DFT results

Q: What does r2SCAN+rVV10 give for Ag2 Ca1 I6 Sr1 (R-3)?
A: The calculated energy gap is 3.53 eV.